Mg<sub>3</sub>V<sub>2</sub>O<sub>8</sub> in #64 by DFT-r2SCAN => Fröhlich hole–LO-phonon coupling constant α 4.50, E<sub>b</sub> of the large hole polaron 389.1 meV, hole large-polaron effective mass 13.338 m_0, high-frequency relative permittivity used in polaron modelling 3.56, static dielectric constant ε<sub>0</sub> in the Fröhlich polaron model 9.0
RbCoFeCl<sub>6</sub> in #5 by r2SCAN+U+rVV10 shifted to the HSE06 gap => n<sub>c</sub>(589 nm) 1.84, refractive index n along [010] at λ = 589 nm 1.91, refractive index n along [100] at λ = 589 nm 1.91
PdSi3 in P63/mmc by DFT-r2SCAN => mass density 4.97 g/cm³, energy above the convex hull of competing phases 316 meV atom⁻¹, cohesive energy 4.47 eV per atom, D(E<sub>F</sub>) 0.35 per eV per atom
Ba<sub>2</sub>AuO<sub>2</sub>Br in #166 by BLYP => total (electronic + ionic) dielectric constant 10
IO<sub>2</sub>F in #19, hole carriers by HSE06 + SOC => 300 K Seebeck coefficient when doped to 1e+18 carriers per cubic centimeter 659 uV/K, 300 K Seebeck coefficient when doped to 1e+19 carriers per cubic centimeter 461 uV/K, 300 K Seebeck coefficient when doped to 1e+20 carriers per cubic centimeter 270 uV/K, 300 K Seebeck coefficient when doped to 1e+21 carriers per cubic centimeter 103 uV/K
ZrTiZnN in Cmcm by DFT-r2SCAN => intensity reflection coefficient at 450 nm 48 %, intensity reflection coefficient at 550 nm 55 %, intensity reflection coefficient at 633 nm 56 %, intensity reflection coefficient at 650 nm 56 %
ScMoO<sub>4</sub>F in #12 by r2SCAN shifted to the HSE06 gap => refractive index at 589 nm in a direction 25° from the a axis 1.85, principal refractive index at 589 nm (axis inclined 54° to c) 1.86, refractive index n along [010] at λ = 589 nm 1.91
AgGa<sub>3</sub>As<sub>2</sub>Te<sub>2</sub> in #115 by DFT-HSE06 => calculated VBM–CBM gap 0.8 eV